Calculations on α-iron trifluoride (start: HSE06) with spin-polarised G₀W₀@HSE06 (with PBE+U's spin-orbit coupling added) yield a band gap by G0W0 from HSE06 with spin-orbit coupling of 7.95 eV, a splitting of the conduction edge between the spins by G0W0 from HSE06 with spin-orbit coupling of 0.00 eV and a margin from the conduction edge up to the lowest empty d level by G0W0 from HSE06 with spin-orbit coupling of 0.00 eV. Calculations on K3Mn2P2F in I4/mmm (start: HSE06) with spin-polarised G₀W₀@HSE06 (with PBE+U's spin-orbit coupling added) yield a band gap by G0W0 from HSE06 with spin-orbit coupling of 1.62 eV, a splitting of the conduction edge between the spins by G0W0 from HSE06 with spin-orbit coupling of 0.00 eV and a margin from the conduction edge up to the lowest empty d level by G0W0 from HSE06 with spin-orbit coupling of 0.77 eV. Calculations on MnF in R-3m (start: HSE06) with spin-polarised G₀W₀@HSE06 (with PBE+U's spin-orbit coupling added) yield a band gap by G0W0 from HSE06 with spin-orbit coupling of 1.97 eV, a splitting of the conduction edge between the spins by G0W0 from HSE06 with spin-orbit coupling of 0.00 eV and a margin from the conduction edge up to the lowest empty d level by G0W0 from HSE06 with spin-orbit coupling of 0.84 eV. Calculations on Li2Mn2O3 in I-4m2 (start: HSE06) with spin-polarised G₀W₀@HSE06 (with PBE+U's spin-orbit coupling added) yield a band gap by G0W0 from HSE06 with spin-orbit coupling of 3.80 eV, a splitting of the conduction edge between the spins by G0W0 from HSE06 with spin-orbit coupling of 0.00 eV and a margin from the conduction edge up to the lowest empty d level by G0W0 from HSE06 with spin-orbit coupling of 2.11 eV. With spin-polarised G₀W₀@HSE06 (with PBE+U's spin-orbit coupling added), we obtain for rhombohedral AgCoF3 in R-3c (start: HSE06) a band gap by G0W0 from HSE06 with spin-orbit coupling of 4.52 eV, a splitting of the conduction edge between the spins by G0W0 from HSE06 with spin-orbit coupling of 0.00 eV and a margin from the conduction edge up to the lowest empty d level by G0W0 from HSE06 with spin-orbit coupling of 3.04 eV. With spin-polarised G₀W₀@HSE06 (with PBE+U's spin-orbit coupling added), we obtain for rhombohedral NiCrO3 in R-3 (start: HSE06) a band gap by G0W0 from HSE06 with spin-orbit coupling of 1.68 eV, a splitting of the conduction edge between the spins by G0W0 from HSE06 with spin-orbit coupling of 1.18 eV and a margin from the conduction edge up to the lowest empty d level by G0W0 from HSE06 with spin-orbit coupling of 0.00 eV.